rVV10 predicts that GaCl (Cmcm, no. 63) (-0.8% axial strain in the [001] direction) has a wavenumber of the lowest-lying optical phonon at the Brillouin zone centre (negative if imaginary) of 45.22 1/cm.
PET-MAD-S 1.6 (machine-learned potential) gives RbY2TlSe4 (P-6m2, no. 187) a wavenumber of the lowest-lying optical phonon at the Brillouin zone centre (negative if imaginary) of 35.37 1/cm.
HSE gives Ga2AlBP4 (P3m1, no. 156) (-1.5% isotropic strain within the (10-10) plane) a wavenumber of the lowest-lying optical phonon at the Brillouin zone centre (negative if imaginary) of 69.42 1/cm.
HSE12s gives anti-CdI2-type Ti2O (P-3m1, no. 164) a wavenumber of the lowest-lying optical phonon at the Brillouin zone centre (negative if imaginary) of 188.3 1/cm.